Simulation summary

When Mg4CuGa5 (space group I4) is calculated with r2SCAN meta-GGA, the maximum ρλ over the transport axes is 23.0 ×10⁻¹⁶ Ω m².
We ran r²SCAN+rVV10 on C12H14N2O5 (space group P-1) and found that its computed E_g is 2.53 eV.
When Se vacancy in Cd4Te3Se (space group Pmm2) (in the growth that favours it most) is calculated with r²SCAN+rVV10 with HSE06 band edges (remark: further charges may be stable), the ΔH_f (E_F = E_VBM + E_g/2) is 1.39 eV.
We ran r²SCAN+rVV10 with HSE06 band edges on Ru (0001) in contact with CaZrO3 (001) and found that its electron Schottky barrier is 1.90 eV.
When the B3 BeTe (110)/tetragonal Si3Ge (112) [diamond structure (110)] heterointerface, lattice match 3 is calculated with r²SCAN+rVV10 (remark: this method missed its lab check), the valence band lineup (BeTe measured from Si3Ge) is -0.47 eV and the conduction band lineup (BeTe measured from Si3Ge) is 1.11 eV.
When Cmcm TaB(111) on Cmcm NbB(111) is calculated with r²SCAN+rVV10, the interface separation energy is 7.12 J/m², the shortest nearest-neighbour distance across the interface is 1.89 angstrom and the contact potential difference is 0.190 eV.
When L21 Ni2VGa is calculated with rVV10, the formation energy per atom is -0.25 eV atom⁻¹.
We ran r2SCAN meta-GGA on ScZrPTe (space group R3m) and found that its Zr–P nearest-neighbor distance is 2.59 angstrom, its Sc–P nearest-neighbor distance is 2.61 angstrom and its Zr–Te nearest-neighbor distance is 2.99 angstrom.